* Ge, doped with 10^19.92 cm⁻³ Ga, grown at 800 °C: HSE (25% exact exchange in Si, 33% in Ge) defect energies with mass action log10 of the hole concentration in cm⁻³ 19.92, log10 of the solubility limit in cm⁻³ 20.64, supersaturation of the dopant -0.470 eV
* AlSb, doped with 10^18.7 cm⁻³ Zn, grown at 520 °C with anion share 0.5: our DFT code (r²SCAN) log10 of the hole concentration in cm⁻³ 18.70, supersaturation of the dopant -0.438 eV
* GaSb incorporating 40% AlSb and 10^19.1 beryllium atoms per cm³, grown at 520 °C with anion share 0.5 under a hydrogen pressure of 10^−3 bar and subsequently heat-treated at 350 °C: our DFT code (r²SCAN) log10 of the hole concentration in cm⁻³ 19.10, acceptor depth 0.0177 eV, log10 of the solubility limit in cm⁻³ 19.85, supersaturation of the dopant -0.264 eV
* zinc-doped GaP with a dopant concentration of 10^19.3 cm⁻³, annealed at 550 °C after growth at 950 °C, an anion share of 0.5 and a hydrogen partial pressure of 10^−1 bar: HSE (33% exact exchange) defect energies in mass action log10 of the hole concentration in cm⁻³ 19.24
* GaP:Be ([Be] = 10^17 cm⁻³, growth temperature 900 °C, anion share 0): HSE (33% exact exchange) defect energies in mass action log10 of the hole concentration in cm⁻³ 16.98
* solid solution of 16% Si in Ge grown at 800 °C and containing 10^20.11 Ga dopant atoms per cm³: HSE (25% exact exchange in Si, 33% in Ge) defect energies with mass action log10 of the hole concentration in cm⁻³ 20.11, supersaturation of the dopant -0.260 eV
* SnO:Tl ([Tl] = 10^16 cm⁻³, growth temperature 650 °C, anion share 1): VASP (PBEsol with hybrid band edges) log10 of the hole concentration in cm⁻³ 16.34
* GaSb:Zn ([Zn] = 10^18.5 cm⁻³, growth temperature 400 °C, anion share 0.67): VASP (PBEsol with hybrid band edges) log10 of the hole concentration in cm⁻³ 18.50, acceptor depth 0.0107 eV, log₁₀ of the charge carried by compensating defects in e per cm³ 12.78, supersaturation of the dopant -0.499 eV
* ZnTe–ZnSe mixed crystal with 10% ZnSe and P impurities at a density of 10^16 cm⁻³ (growth conditions: 1000 °C, anion share 0.4): VASP (PBEsol with hybrid band edges) log10 of the hole concentration in cm⁻³ 17.10, log₁₀ of the charge carried by compensating defects in e per cm³ 14.37, supersaturation of the dopant -1.22 eV
* InAs incorporating 47% GaAs and 10^19.2 beryllium atoms per cm³, grown at 900 °C with anion share 0.8 under a hydrogen pressure of 10^−1 bar and subsequently heat-treated at 400 °C: our DFT code (r²SCAN) log10 of the hole concentration in cm⁻³ 19.20, log₁₀ of the charge carried by compensating defects in e per cm³ 15.94, log10 of the solubility limit in cm⁻³ 20.06, supersaturation of the dopant -0.381 eV
* GaSb, doped with 10^19.8 cm⁻³ Be, grown at 700 °C with anion share 1 and 10^−1 bar of hydrogen, annealed at 400 °C: our DFT code (r²SCAN) log10 of the hole concentration in cm⁻³ 19.80, acceptor depth 0.00997 eV, log10 of the solubility limit in cm⁻³ 20.65, supersaturation of the dopant -0.524 eV
* ZnTe with 35% CdTe, doped with 10^20.2 cm⁻³ As, grown at 1000 °C with anion share 0.15: our DFT code (r²SCAN) log10 of the hole concentration in cm⁻³ 20.20, log₁₀ of the charge carried by compensating defects in e per cm³ 17.46
* sulfur-doped CuI with a dopant concentration of 10^17 cm⁻³, grown at 350 °C with anion share 0.77 and a hydrogen partial pressure of 10^0 bar: VASP (PBEsol with hybrid band edges) (remark: hydrogen from H2 or its compound with the anion, whichever gives it the lower chemical potential) log10 of the hole concentration in cm⁻³ 19.17, log₁₀ of the charge carried by compensating defects in e per cm³ 18.12, log10 of the solubility limit in cm⁻³ 18.44, supersaturation of the dopant -0.0909 eV
* Cd-doped CuInSe2 (10^18 cm⁻³) grown at 600 °C with an anion share of 1 and a Cu share of 0.8: VASP (PBEsol with hybrid band edges) log10 of the hole concentration in cm⁻³ 17.07, log₁₀ of the charge carried by compensating defects in e per cm³ 20.41, supersaturation of the dopant -0.637 eV
* (Mg, Te) co-doped GaP–47% InP (10^18.8 cm⁻³ Mg, 10^18.6 cm⁻³ Te) annealed at 600 °C after growth at 1000 °C in 10^−4 bar of hydrogen at anion share 0.77: our DFT code (r²SCAN) log10 of the hole concentration in cm⁻³ 18.37, log10 of the solubility limit in cm⁻³ 19.44, supersaturation of the dopant -0.147 eV
* ZnTe:Li ([Li] = 10^16.89 cm⁻³, growth temperature 1000 °C, anion share 0.31): VASP (PBEsol) log10 of the hole concentration in cm⁻³ 18.61, acceptor depth 0.0447 eV, log10 of the solubility limit in cm⁻³ 21.09, supersaturation of the dopant -1.12 eV